Simulation summary

## Tb$_2$SnS$_5$ (Pbam)
HSE06 results
intrinsic Seebeck coefficient at 600 K: -551 uV/K
intrinsic Seebeck coefficient at 900 K: -428 uV/K

## In$_2$Te$_2$Se (Cc)
r2SCAN with spin–orbit coupling results
intrinsic Seebeck coefficient at 600 K: -596 uV/K
intrinsic Seebeck coefficient at 900 K: -420 uV/K

## BaYCuSe$_3$ (Cmcm)
HSE06 with spin–orbit coupling results
intrinsic Seebeck coefficient at 900 K: -254 uV/K

## Rh$_2$TeO$_6$ (P4$_2$/mnm)
r2SCAN with spin–orbit coupling results
remark: The undoped crystal's own electrons and holes change the coefficient by 10 μV/K or more up to 10²⁰ per cm³ at 300 K, up to 10²¹ at 600 K and up to 10²¹ at 900 K, and the second set's often at heavier doping and lower temperature too. Those values, of which some even have their sign reversed, hang on the gap, and on giving electrons and holes the same relaxation time. r2SCAN usually makes a gap too narrow. HSE06 gives these bands a gap of 1.50 eV
undoped a-axis Seebeck coefficient at 300 K: -209 uV/K
undoped a-axis Seebeck coefficient at 600 K: -162 uV/K
undoped a-axis Seebeck coefficient at 900 K: -146 uV/K
S$_c$ (undoped, 300 K): 52 uV/K
S$_c$ (undoped, 600 K): -43 uV/K
S$_c$ (undoped, 900 K): -78 uV/K